Q: What does r²SCAN give for the 119Sn Mössbauer spectrum of Ga3Sn5 [P4/mmm]?
A: The average Mössbauer isomer shift (IS) referenced to CaSnO3 or SnO2 is 2.78 mm/s.

Task: estimate the r²SCAN result for the 119Sn Mössbauer spectrum of LaIrAuSn2 [P4/nmm].
Answer: average Mössbauer isomer shift (IS) referenced to CaSnO3 or SnO2 1.63 mm/s

Task: estimate the r²SCAN result for Sn-119 Moessbauer spectrometry of Sn3Au2Ag4 [C2/m, monoclinic].
Answer: average Mössbauer isomer shift (IS) referenced to CaSnO3 or SnO2 2.19 mm/s

Task: estimate the r²SCAN result for the 119Sn Mössbauer spectrum of Ba5Al2Sn5 [C2/m].
Answer: average Mössbauer isomer shift (IS) referenced to CaSnO3 or SnO2 2.13 mm/s

Q: What does r²SCAN+rVV10 give for Sn-119 Moessbauer spectrometry of Sn4BiS7 [Cm, monoclinic]?
A: The average Mössbauer isomer shift (IS) referenced to CaSnO3 or SnO2 is 2.75 mm/s.

Task: estimate the r²SCAN+rVV10 result for Sn-119 Moessbauer spectrometry of Sn6TeSe5 [C2/m, monoclinic].
Answer: average Mössbauer isomer shift (IS) referenced to CaSnO3 or SnO2 3.65 mm/s